First-principles data

[PBE] Ru2TiGe (ruthenium titanium germanide) in Fm-3m, no. 225: unit-cell volume = 224.8 Å³, number of atoms in the cell = 16, volume per atom = 14.05 Å³
[PBE] K2PtF6 (potassium platinum fluoride) in P-3m1, no. 164: unit-cell volume = 144.7 Å³, number of atoms in the cell = 9
[MACE-MPA-0 (machine-learned potential)] MnPd5Ni6 intermetallic in P4/mmm, no. 123: unit-cell volume = 157.1 Å³, number of atoms in the cell = 12, volume per atom = 13.09 Å³
[EAM (force field)] Ni3Fe intermetallic in I4/mmm, no. 139: unit-cell volume (Z = 2) = 83.98 Å³
[r²SCAN] LiAgBi2ZrO4Se2 in I-4m2: unit-cell volume (Z = 2) = 354.8 Å³, volume per atom = 16.13 Å³
[rMS-RPBEl] SnAu2Sb (tin gold antimonide) in Pm, no. 6: unit-cell volume = 87.85 Å³, number of atoms in the cell = 4, volume per atom = 21.96 Å³
[LDA] TaMoIr2 intermetallic in Cmmm, no. 65: unit-cell volume = 118.3 Å³, number of atoms in the cell = 8
[r²SCAN] F7SbTl2 in P-1, no. 2: unit-cell volume = 363.8 Å³, number of atoms in the cell = 20, volume per atom = 18.19 Å³
[HSEsol] KNaAl2S4 (potassium sodium aluminum sulfide) in C2, no. 5: unit-cell volume = 398.9 Å³, number of formula units Z = 2, volume per atom = 24.93 Å³
[r2SCAN+rVV10] As2GeO7Si in P1, no. 1: unit-cell volume = 171.3 Å³, number of formula units Z = 1, volume per atom = 15.57 Å³
[PBEsol+D3] AgGaSe2 (silver gallium selenide) in P42/m, no. 84: unit-cell volume (8 atoms) = 222.2 Å³
[r2SCANh] Zn2(AsO4)(OH) in Pnnm: unit-cell volume = 425.2 Å³, number of formula units Z = 4
[HSE06] BaHfF6 (barium hafnium fluoride) in Fm-3m, no. 225: unit-cell volume (Z = 4) = 781.8 Å³
[r²SCAN] AuS in P21/c: unit-cell volume = 166.6 Å³, number of formula units Z = 4, volume per atom = 20.83 Å³
[r²SCAN] Ca2VO3 (calcium vanadium oxide) in C2/m, no. 12: unit-cell volume = 146.3 Å³, number of formula units Z = 2
[rSCAN] CGeSi2 in P-4m2, no. 115: unit-cell volume = 60.47 Å³, number of formula units Z = 1
[vdW-DF3-opt2] D022 Al3Ta in I4/mmm, no. 139: unit-cell volume (Z = 2) = 127.1 Å³, volume per atom = 15.89 Å³
[SevenNet-0 (machine-learned potential)] PtCu3Al8 in C2: unit-cell volume = 365.0 Å³, number of atoms in the cell = 24
[r²SCAN] BN4SbSi in R3, no. 146: unit-cell volume (hexagonal axes) = 306.5 Å³, number of formula units Z = 3
[EAM (force field)] PtCu2Al3 intermetallic in Fmm2, no. 42: unit-cell volume = 353.2 Å³, number of formula units Z = 4, volume per atom = 14.72 Å³
[PBE] rock-salt CsBr in Fm-3m: unit-cell volume (Z = 4) = 402.3 Å³
[r2SCAN+rVV10] InGa3Sb4 (indium gallium antimonide) in P-43m, no. 215: unit-cell volume = 239.6 Å³, number of formula units Z = 1, volume per atom = 29.95 Å³
[r²SCAN] Pd14PtAl intermetallic in Amm2, no. 38: unit-cell volume = 475.8 Å³, number of atoms in the cell = 32
[PBEsol] HfPtPd2 intermetallic in P4/mmm, no. 123: unit-cell volume = 62.08 Å³, number of formula units Z = 1
[optB88-vdW] Ge2Pt2STe in P21, no. 4: unit-cell volume (12 atoms) = 240.1 Å³
[r²SCAN] HgO (mercury oxide) in P63mc, no. 186: unit-cell volume (Z = 2) = 68.39 Å³, volume per atom = 17.10 Å³
[HSE06] CaCuN5Ta2Zn in Cc, no. 9: unit-cell volume (Z = 4) = 552.0 Å³
[PBEsol] ScAl2N3 (scandium aluminum nitride) in P3m1, no. 156: unit-cell volume = 70.22 Å³, number of formula units Z = 1
[PBE] RuCuAl4 in R-3m: unit-cell volume (hexagonal axes, Z = 3) = 301.0 Å³
[revPBE] double perovskite Ba2MgO6W: unit-cell volume = 559.2 Å³, number of formula units Z = 4
[r²SCAN] AuCu3-type Ge3U in Pm-3m, no. 221: unit-cell volume = 75.88 Å³, number of formula units Z = 1, volume per atom = 18.97 Å³
[r2SCAN+D4] RbPb2Br5 (rubidium lead bromide) in I4/mcm, no. 140: unit-cell volume = 1049 Å³, number of atoms in the cell = 32